| formula | symmetry | case | functional | remark | result |
|---|---|---|---|---|---|
| Bi2TeS2 | R3m | Eu_Bi, Wyckoff position 3a (0, 0, 0.21) | r²SCAN+rVV10 with HSE06 band edges | - | E_ZPL (hole capture, initial charge -1) 0.65 eV; E_rel (h⁺ capture at q = -1) 0.13 eV; emission maximum assuming radiative hole capture by a center of charge -1 0.51 eV; FWHM at 300 K of the luminescence from hole capture by a centre of charge -1 0.20 eV |
| a-BCH (atomic ratio B:C:H = 25:43:32, mass density 2.374 g cm⁻³) | - | - | r²SCAN+rVV10 | a learned potential made the glass; the glass is under strong stress | pressure 21.1 GPa |
| CdSO4 (cadmium sulphate) | Cmcm | - | DFT-r2SCAN | - | bulk modulus 63 GPa |
| ordered Ge0.3125Si0.6875 | Cm | N_Ge, Wyckoff position 2a (0.53, 0, 0.61) | r²SCAN with HSE06 band edges | - | (+/0) thermodynamic transition level above the valence band edge 0.09 eV; (+/0) thermodynamic transition level below the conduction band edge 0.96 eV; (0/-) thermodynamic transition level above the valence band edge 0.72 eV; (0/-) thermodynamic transition level below the conduction band edge 0.33 eV |
| Ti2ZnN MAX phase | - | - | PBEsol+DMFT | - | largest long-lived d-shell local moment in the paramagnetic state 0.104 μB; largest instantaneous d-electron local moment 1.574 μB; effective mass enhancement 1.178 |
| K2AmTe3O12 | R-3m | - | DFT-r2SCAN | - | minimum tellurium–oxygen bond distance d_min 1.88 Å; minimum americium–oxygen bond distance d_min 2.19 Å; minimum potassium–oxygen bond distance d_min 3.02 Å |
| ScZr4Co2Ni3Sn5(100) slab | C2 | - | DFT-r2SCAN | - | γ_surf 1.81 J m⁻² |
| ordered Cd0.5Zn0.5Te | Cm | - | r²SCAN+rVV10 | - | per-atom electron population of the occupied Te(5p) states 5.1; occupied Te 5p band center relative to the valence band maximum -2.26 eV |
| HgTe | F-43m | I substituting for Te, 25% I | DFT-r2SCAN | - | cell parameter a 6.753 Å; mean dopant-site bond length (CN = 4) 3.166 Å; change in average atomic volume 8.419 % |
| Na3Np2VSe6 | C2/m | - | DFT-r2SCAN | - | per-atom electron population of the occupied Np(6d) states 2.1; per-atom electron population of the occupied Np(5f) states 4.1; centroid of the occupied Np 5f PDOS (EF = 0) -0.96 eV; per-atom electron population of the occupied V(3d) states 3.7; centroid of the occupied V 3d PDOS (EF = 0) -1.23 eV; per-atom electron population of the occupied Se(4p) states 4.8 |
| BaPtCuGa5 | Imm2 | - | DFT-r2SCAN | - | real part ε1 of the complex permittivity for 633 nm light -9.2; imaginary permittivity ε″ at 633 nm 25 |
| Mo16Co13Si19 | Amm2 | - | DFT-r2SCAN | - | modulus of rigidity (G) 147.8 GPa; elastic modulus 375 GPa |
| ZnBe3Te4 | Pmn21 | - | HSE06+D3 | - | net magnetic moment μ 0.00 μB per atom |
| Pm-3m ScAl3(100) on I4/mmm TiAl3(001) | - | - | r²SCAN+rVV10 | - | ideal work of separation (W_sep) 3.05 J m⁻²; smallest cross-interface atomic separation 2.57 Å; CPD 0.05 eV |
| BaPbF6 (barium hexafluoroplumbate) | R-3 | Pb_Ba, at the chemical potential limit most favorable to the defect | r²SCAN with HSE06 band edges | further charges may be stable | defect formation enthalpy with the Fermi energy at midgap 0.19 eV |
| Cu3ZnAl2 | P4/mmm | - | DFT-r2SCAN | doubtful: it includes the strain energy of another functional's geometry | relative energy vs. the Immm polymorph 5.39 meV atom⁻¹ |